First-principles data

Q: What does r2SCAN+rVV10 give for LaCo (R-3m)?
A: The net magnetic moment μ is 1.0 μ_B/atom.

Q: What does r2SCAN+rVV10 give for the bismuth nickel selenide BiNiSe (#198) (remark: the magnetic order is undecided)?
A: The net magnetic moment μ is 0.0 μ_B/atom.

Q: What does r2SCAN+U give for 2H-CoAgO2?
A: The net magnetic moment μ is 0.0 μ_B/atom.

Q: What does DFT (r2SCAN) give for the lanthanum niobium boride LaNb2B6 (#71)?
A: The net magnetic moment μ is 0.0 μ_B/atom.

Measurements on MnAs (phase not stated) find a saturation moment per atom of 1.7 μB (extrapolated to 50 at.% As and 0 K).
Q: What does DFT (r2SCAN) give for the manganese arsenide MnAs (#129)?
A: The net magnetic moment μ is 0.0 μ_B/atom.

Task: estimate the WC result for NiAgCu5 (R3m).
Answer: net magnetic moment μ 0.0 μ_B/atom

Task: estimate the r2SCAN+rVV10 result for the yttrium bismuth phosphide Y6BiP4 (#63).
Answer: net magnetic moment μ 0.0 μ_B/atom

Task: estimate the rev-vdW-DF2 result for Sm-type Y (#166).
Answer: net magnetic moment μ 0.0 μ_B/atom

Task: estimate the r2SCAN+U result for Cu2NiO2 (C2/c).
Answer: net magnetic moment μ 0.0 μ_B/atom

Task: estimate the DFT (r2SCAN) result for the indium sulfide InS (#71).
Answer: net magnetic moment μ 0.0 μ_B/atom

Task: estimate the DFT (r2SCAN) result for the Sr-Cu-In-Sn compound SrCu2InSn (#129).
Answer: net magnetic moment μ 0.0 μ_B/atom

Q: What does DFT (r2SCAN) give for the Zr-Cr-Co compound ZrCrCo (#38)?
A: The net magnetic moment μ is 0.5 μ_B/atom.

Q: What does r2SCAN+U give for NiCaH3BP2O10 (#15)?
A: The net magnetic moment μ is 0.0 μ_B/atom.

Q: What does DFT (PBEsol) give for HfNb4Mo (P4/mmm)?
A: The net magnetic moment μ is 0.0 μ_B/atom.

Q: What does DFT (PBEsol) give for the Mo-Co compound MoCo5 (#65) (+3% biaxial strain in the (100) plane)?
A: The net magnetic moment μ is 0.8 μ_B/atom.

Task: estimate the DFT (r2SCAN) result for the chromium boride CrB2 (#166).
Answer: net magnetic moment μ 0.0 μ_B/atom

Q: What does DFT (r2SCAN) give for the barium strontium technetium oxide BaSr2TcO6 (#7)?
A: The net magnetic moment μ is 0.1 μ_B/atom.

Task: estimate the r2SCAN+rVV10 result for Sr5BiS2F9 (P4mm).
Answer: net magnetic moment μ 0.0 μ_B/atom

Q: What does DFT (r2SCAN) give for the nickel palladium selenide Ni2PdSe4 (#227)?
A: The net magnetic moment μ is 0.1 μ_B/atom.

Task: estimate the HSE06+D3 result for PoSe2 (#164).
Answer: net magnetic moment μ 0.0 μ_B/atom

Task: estimate the r2SCAN+U result for the nickel manganese oxide NiMn2O6 (#162).
Answer: net magnetic moment μ 0.2 μ_B/atom

Task: estimate the DFT (r2SCAN) result for the Pt-Cu-Al compound Pt2CuAl6 (#164).
Answer: net magnetic moment μ 0.0 μ_B/atom

Task: estimate the DFT (r2SCAN) result for the lead hafnium nitride Pb2Hf4N3 (#164).
Answer: net magnetic moment μ 0.0 μ_B/atom

Q: What does PBEsol+SOC give for the Fe-Ni compound Fe3Ni (#194) (remark: not the ground state)?
A: The net magnetic moment μ is 2.1 μ_B/atom.

Task: estimate the DFT (r2SCAN) result for the V-Fe compound V3Fe5 (#65).
Answer: net magnetic moment μ 0.9 μ_B/atom

Q: What does hybrid DFT (HSE06) give for Al6RbCsGe2Sb4 (#31)?
A: The net magnetic moment μ is 0.0 μ_B/atom.

Q: What does DFT (r2SCAN) give for the uranium cobalt gold germanide U2Co2Au5Ge4 (#139)?
A: The net magnetic moment μ is 0.0 μ_B/atom.

Task: estimate the DFT (r2SCAN) result for the lanthanum plutonium oxide La2Pu2O7 (#227).
Answer: net magnetic moment μ 0.7 μ_B/atom

Task: estimate the hybrid DFT (HSE06) result for the barium strontium iron oxide Ba2SrFe3O9 (#164) (+0.75% shear strain between [11-20] and [1-100]).
Answer: net magnetic moment μ 0.8 μ_B/atom

Q: What does r2SCAN+rVV10 give for the zirconium gallium carbide Zr5Ga2C3 (#166)?
A: The net magnetic moment μ is 0.0 μ_B/atom.

Task: estimate the r2SCAN+U result for the bismuth nickel oxide Bi2NiO6 (#150).
Answer: net magnetic moment μ 0.0 μ_B/atom

Task: estimate the DFT (r2SCAN) result for the tungsten manganese boride WMn2B4 (#71) (+1.5% biaxial strain in the (010) plane).
Answer: net magnetic moment μ 0.6 μ_B/atom